Within r2SCAN meta-GGA, tetragonal MgIn (P4/mmm) is found to have a mean force-constant self-term for Mg of 44 N/m and a mean force-constant self-term for In of 52 N/m.

Rb2S2 (P-62m) was studied in r²SCAN+rVV10, where its mean force-constant self-term for Rb equals 35 N/m and its mean force-constant self-term for S equals 98 N/m.

Within r²SCAN+rVV10, 6H-CdI2 (P-3m1) is found to have a mean force-constant self-term for Cd of 55 N/m and a mean force-constant self-term for I of 53 N/m.

Within r2SCAN meta-GGA, Ruddlesden-Popper strontium orthotitanate is found to have a mean force-constant self-term for Sr of 118 N/m, a mean force-constant self-term for Ti of 337 N/m and a mean force-constant self-term for O of 162 N/m.

monoclinic CuZn(SO4)2 (P21/c) was studied in r2SCAN meta-GGA, where its mean force-constant self-term for Cu equals 199 N/m, its mean force-constant self-term for Zn equals 134 N/m, its mean force-constant self-term for S equals 1210 N/m and its mean force-constant self-term for O equals 370 N/m.

barium tungstate-II was studied in r2SCAN meta-GGA, where its mean force-constant self-term for Ba equals 97 N/m, its mean force-constant self-term for W equals 801 N/m and its mean force-constant self-term for O equals 246 N/m.

C12H8FeMoN2O4 (P21/m) was studied in r²SCAN+rVV10, where its mean force-constant self-term for N equals 622 N/m, its mean force-constant self-term for H equals 228 N/m, its mean force-constant self-term for Fe equals 195 N/m, its mean force-constant self-term for Mo equals 934 N/m, its mean force-constant self-term for C equals 792 N/m and its mean force-constant self-term for O equals 241 N/m.

monoclinic GeTeSe (P21/m) was studied in r²SCAN+rVV10, where its mean force-constant self-term for Ge equals 90 N/m, its mean force-constant self-term for Te equals 74 N/m and its mean force-constant self-term for Se equals 95 N/m.

Within r2SCAN meta-GGA, monoclinic nickel gallium sulfide (C2) is found to have a mean force-constant self-term for Ni of 134 N/m, a mean force-constant self-term for Ga of 179 N/m and a mean force-constant self-term for S of 151 N/m.

Within r2SCAN meta-GGA, rhombohedral Mn5Al8 is found to have a mean force-constant self-term for Mn of 142 N/m and a mean force-constant self-term for Al of 118 N/m.

ullmannite-type PdSbTe was studied in r2SCAN meta-GGA, where its mean force-constant self-term for Pd equals 113 N/m, its mean force-constant self-term for Sb equals 113 N/m and its mean force-constant self-term for Te equals 104 N/m.

Within r2SCAN meta-GGA, GeB4O7 (Pmn21) is found to have a mean force-constant self-term for Ge of 148 N/m, a mean force-constant self-term for B of 504 N/m and a mean force-constant self-term for O of 420 N/m.

Within r²SCAN+rVV10, Ag2In2TeSe3 (C2) is found to have a mean force-constant self-term for Ag of 49 N/m, a mean force-constant self-term for In of 130 N/m, a mean force-constant self-term for Te of 116 N/m and a mean force-constant self-term for Se of 117 N/m.

Within r2SCAN meta-GGA, tetragonal BaGd2PtO5 (P4/mbm) is found to have a mean force-constant self-term for Ba of 84 N/m, a mean force-constant self-term for Gd of 207 N/m, a mean force-constant self-term for Pt of 438 N/m and a mean force-constant self-term for O of 168 N/m.

Within r²SCAN+rVV10, monoclinic silicon ditelluride (P21/c) is found to have a mean force-constant self-term for Si of 187 N/m and a mean force-constant self-term for Te of 110 N/m.

orthorhombic Rb2CuBr3 (Pnma) was studied in r²SCAN+rVV10, where its mean force-constant self-term for Rb equals 33 N/m, its mean force-constant self-term for Cu equals 39 N/m and its mean force-constant self-term for Br equals 49 N/m.

Within r²SCAN+rVV10, demicheleite-(Br) (bismuth sulfobromide) is found to have a mean force-constant self-term for Bi of 107 N/m, a mean force-constant self-term for S of 117 N/m and a mean force-constant self-term for Br of 42 N/m.

Ba3V2S7 (P63) was studied in r²SCAN+rVV10, where its mean force-constant self-term for Ba equals 72 N/m, its mean force-constant self-term for V equals 273 N/m and its mean force-constant self-term for S equals 112 N/m.

Within r2SCAN meta-GGA, hexagonal ruthenium (P63/mmc) is found to have a mean force-constant self-term for Ru of 190 N/m.

tetragonal GaCrSnO6 (P42nm) was studied in r²SCAN+U, where its mean force-constant self-term for Ga equals 227 N/m, its mean force-constant self-term for Cr equals 370 N/m, its mean force-constant self-term for Sn equals 382 N/m and its mean force-constant self-term for O equals 227 N/m.

CaPd2As2 (I4/mmm) was studied in r2SCAN meta-GGA, where its mean force-constant self-term for Ca equals 47 N/m, its mean force-constant self-term for Pd equals 66 N/m and its mean force-constant self-term for As equals 128 N/m.

Within r2SCAN meta-GGA, monoclinic DyP5 (P21/m) is found to have a mean force-constant self-term for Dy of 127 N/m and a mean force-constant self-term for P of 202 N/m.

orthorhombic Ba2GeN2 (Cmce) was studied in r2SCAN meta-GGA, where its mean force-constant self-term for Ba equals 76 N/m, its mean force-constant self-term for Ge equals 214 N/m and its mean force-constant self-term for N equals 125 N/m.

O3-NaVS2 (R-3m) was studied in r2SCAN meta-GGA, where its mean force-constant self-term for Na equals 41 N/m, its mean force-constant self-term for V equals 123 N/m and its mean force-constant self-term for S equals 115 N/m.